First-principles data

Formula	Symmetry	Functional	Result
AuGaS2	I-42d, tetragonal	r2SCAN	electron effective mass m_n* (density of states) 0.091 m_0; CB effective density of states at 300 K 6.9e+17 per cm³; energy of the next conduction band above the lowest one 2.29 eV; m_h* 0.59 m_0; density of states effective mass of holes 0.78 m_0; N_v at 300 K 1.7e+19 per cm³
RbGdMgSe3	Cmcm	r2SCAN+rVV10	electron effective mass m_n* (density of states) 16 m_0; CB effective density of states at 300 K 1.5e+21 per cm³; gap to the next-higher conduction band in the same spin channel 0.00 eV; m_h* 1.9 m_0; density of states effective mass of holes 3.3 m_0; N_v at 300 K 1.5e+20 per cm³
Li2Ca4Si4O13	P-1, triclinic	r2SCAN	electron effective mass m_n* (density of states) 0.51 m_0; CB effective density of states at 300 K 9.1e+18 per cm³; energy of the next conduction band above the lowest one 1.12 eV; m_h* 41 m_0; density of states effective mass of holes 18 m_0; N_v at 300 K 1.9e+21 per cm³
C12H16Br2MnN8	C2/c, monoclinic	r2SCAN+rVV10	electron effective mass m_n* (density of states) 3.1 m_0; CB effective density of states at 300 K 1.4e+20 per cm³; gap to the next-higher conduction band in the same spin channel 0.00 eV; spin splitting between the conduction band edges 0.64 eV; density of states effective mass of holes 15 m_0; N_v at 300 K 1.5e+21 per cm³
ZnGaAlTe4	I-4, tetragonal	r2SCAN+rVV10	electron effective mass m_n* (density of states) 0.34 m_0; CB effective density of states at 300 K 4.9e+18 per cm³; energy of the next conduction band above the lowest one 0.89 eV; m_h* 0.53 m_0; density of states effective mass of holes 1.4 m_0; N_v at 300 K 4.1e+19 per cm³
C10H14MnO12	C2/c, monoclinic	r2SCAN+U+rVV10	electron effective mass m_n* (density of states) 13 m_0; CB effective density of states at 300 K 1.1e+21 per cm³; gap to the next-higher conduction band in the same spin channel 0.00 eV; spin splitting between the conduction band edges 0.00 eV; m_h* 19 m_0; density of states effective mass of holes 8.6 m_0
ZnCrAs2O7	P21/c	r2SCAN+U	electron effective mass m_n* (density of states) 0.39 m_0; CB effective density of states at 300 K 6e+18 per cm³; gap to the next-higher conduction band in the same spin channel 1.41 eV; m_h* 20 m_0; density of states effective mass of holes 14 m_0; N_v at 300 K 1.4e+21 per cm³
CsNaHgSe2	Cmme, orthorhombic	r2SCAN+rVV10	electron effective mass m_n* (density of states) 0.39 m_0; CB effective density of states at 300 K 6.2e+18 per cm³; energy of the next conduction band above the lowest one 0.52 eV; m_h* 1.7 m_0; density of states effective mass of holes 4.3 m_0; N_v at 300 K 2.2e+20 per cm³
mercuric hexafluorosilicate	R-3, rhombohedral	r2SCAN	electron effective mass m_n* (density of states) 0.70 m_0; CB effective density of states at 300 K 1.5e+19 per cm³; m_h* 3.5 m_0; density of states effective mass of holes 8.1 m_0; N_v at 300 K 5.8e+20 per cm³; ΔE(VB1–VB2) 0.13 eV
KNiIrBr6	P312, trigonal	r2SCAN+U+rVV10	electron effective mass m_n* (density of states) 6.6 m_0; CB effective density of states at 300 K 4.2e+20 per cm³; gap to the next-higher conduction band in the same spin channel 0.00 eV; spin splitting between the conduction band edges 0.20 eV; m_h* 5.4 m_0; density of states effective mass of holes 7.0 m_0
BiFeO3	R3m	r2SCAN+U	electron effective mass m_n* (density of states) 1.9 m_0; CB effective density of states at 300 K 6.5e+19 per cm³; gap to the next-higher conduction band in the same spin channel 0.21 eV; m_h* 1.4 m_0; density of states effective mass of holes 4.1 m_0; N_v at 300 K 2.1e+20 per cm³
ferrous orthosilicate	R-3, rhombohedral	r2SCAN+U	electron effective mass m_n* (density of states) 10 m_0; CB effective density of states at 300 K 8.2e+20 per cm³; gap to the next-higher conduction band in the same spin channel 0.00 eV; density of states effective mass of holes 28 m_0; N_v at 300 K 3.8e+21 per cm³; separation of the two highest valence bands in the VBM spin channel 0.00 eV